First-principles data

With DFT-r2SCAN, we obtain for monoclinic ScPaCa2P4 (P2/m) an energy separation ΔE to the next valence band of 0.00 eV.

Calculations on orthorhombic Al6Fe5Mn (Cmmm) with DFT-PBEsol yield an ωp for majority-spin electrons of 2.4 eV, a N(EF) for majority spin of 0.25 per eV per atom, a majority-spin electron–phonon coupling constant λ of 0.39, a transport e-ph coupling strength of majority-spin electrons of 0.40, a minority-spin plasma energy of 2.0 eV and a N(EF) for minority spin of 0.28 per eV per atom.

Calculations on orthorhombic TlRbGeCl5Br (Imm2) with B3PW91 yield a calculated bandgap energy of 3.37 eV.

Calculations on La2OTe2 (Ibam) (on the lattice of La2OSe2) with r2SCAN+D3(BJ)-ATM (remark: doubtful: the gap is so narrow that the bands may be crossed or inverted) yield a calculated bandgap energy of 0.08 eV.

Calculations on monoclinic Au5Pt2La4 (P2/m) with DFT-r2SCAN yield a reflectance at a wavelength of 450 nm of 41 %, a reflectance at a wavelength of 550 nm of 42 %, a reflectance at a wavelength of 633 nm of 46 % and a reflectance at a wavelength of 650 nm of 47 %.

Calculations on a film of Ir3Ge7(110) on NbAs(001) with r2SCAN+rVV10 yield a shortest distance across the interface of 2.56 Å.

With r2SCAN+rVV10, we obtain for Cs2NdSmSe4 (P2/m) an a-axis hole effective mass of 0.55 m_0, a mh* along b of 0.55 m_0 and a mh* (⊥ ab plane) of 3.4 m_0.

With DFT-r2SCAN, we obtain for trigonal AlPbAtO6 (P312) a calculated bandgap energy of 0.58 eV.

Calculations on Tl2TiO3 (Pnma) with DFT-r2SCAN yield a formation energy of -2.08 eV/atom.

With DFT-r2SCAN, we obtain for monoclinic MgSiAsP (C2) (C2 order) a formation energy of -0.47 eV/atom.

Calculations on tetragonal ZnNi2Co (I4/mmm) with DFT-r2SCAN yield an average volume per atom of 11.2 Å³/atom.

With r2SCAN+rVV10, we obtain for monoclinic PuO2(O2)·4H2O (C2/c) a calculated bandgap energy of 1.41 eV.